First-principles data

r2SCAN predicts that Cu<sub>5</sub>S in C2/m has a density of states within about 0.2 eV of the Fermi energy of 0.265 states/eV per atom, a Voigt–Reuss–Hill shear modulus of 27.53 GPa, an E<sub>Hill</sub> of 76.40 GPa, a Poisson's ratio (Voigt–Reuss–Hill average) of 0.388, a polycrystalline longitudinal elastic wave velocity v<sub>l</sub> of 4.359 km/s and a transverse sound velocity v<sub>t</sub> of the polycrystalline aggregate of 1.869 km/s.

PBEsol predicts that ordered ScTe<sub>0.5</sub>Se<sub>0.5</sub> in P6<sub>3</sub>/mmc has a density of states within about 0.2 eV of the Fermi energy of 0.373 states/eV per atom, a Voigt–Reuss–Hill shear modulus of 44.53 GPa, an E<sub>Hill</sub> of 113.2 GPa, a single-crystal elastic constant C11 of 119.8 GPa, a single-crystal elastic constant C12 of 57.39 GPa and a single-crystal elastic constant C13 of 63.62 GPa.

r2SCAN+SOC predicts that Hf2IrPd in Cmcm has a density of states within about 0.2 eV of the Fermi energy of 0.599 states/eV per atom.

PBEsol gives V<sub>4</sub>Rh in I4/m (at the lattice parameters of Ta<sub>4</sub>Rh) a density of states within about 0.2 eV of the Fermi energy of 1.083 states/eV per atom.

TM gives a (110) slab of Sc<sub>2</sub>ZrPd in P4/mmm (film thickness 11.6 Å) a density of states within about 0.2 eV of the Fermi energy of 1.183 states/eV per atom.

PBEsol predicts that Ta2Cu in Fmmm has a density of states within about 0.2 eV of the Fermi energy of 0.712 states/eV per atom, a ⟨v<sub>F</sub>⟩ of 4.679 10⁵ m/s, a Voigt–Reuss–Hill shear modulus of 62.20 GPa, an E<sub>Hill</sub> of 168.6 GPa, a Poisson's ratio (Voigt–Reuss–Hill average) of 0.355 and a polycrystalline longitudinal elastic wave velocity v<sub>l</sub> of 4.293 km/s.

LDA gives Ta<sub>3</sub>Cu in Pm-3n a density of states within about 0.2 eV of the Fermi energy of 1.264 states/eV per atom, a Voigt–Reuss–Hill shear modulus of 86.28 GPa, an E<sub>Hill</sub> of 228.2 GPa, a single-crystal elastic constant C11 of 406.6 GPa, a single-crystal elastic constant C12 of 117.5 GPa and a single-crystal elastic constant C44 of 60.26 GPa.

rMS-RPBEl predicts that LaY2Co2B2O3 in I4/mmm (+1% biaxial strain in the (001) plane) has a density of states within about 0.2 eV of the Fermi energy of 0.293 states/eV per atom.